r2SCAN+rVV10 run on Cs₂KGdI₆ (space group Fm3̄m) finished: highest NQR line (I) = 44.3 MHz